DFT results

CdI₂ (#164)
functional: r²SCAN+D3(BJ)
unit cell volume (Z = 5): 543.0 Å³

Sn₆Se₅S (#12)
functional: r²SCAN+rVV10
conventional cell volume: 633.1 Å³
number of atoms in the cell: 24

HfRh₂Ga (#71)
functional: r²SCAN+SOC
cell volume: 122.2 Å³
number of atoms in the cell: 8

Ga₅P₂As₃ (#8)
functional: LDA
cell volume: 427.0 Å³
number of formula units Z: 2

Lu₂AgC (#166)
functional: AM05
conventional cell volume (hexagonal axes, 12 atoms): 225.6 Å³

Ti3Ag2Al (P4/mmm)
functional: PBEsol
unit cell volume: 96.72 Å³
number of atoms in the cell: 6
volume per atom: 16.12 Å³

V₃P (#223)
functional: TM
unit cell volume: 97.27 Å³
number of atoms in the cell: 8

rock-salt AgI
functional: SevenNet-0 (machine-learned potential)
unit-cell volume (Z = 4): 234.4 Å³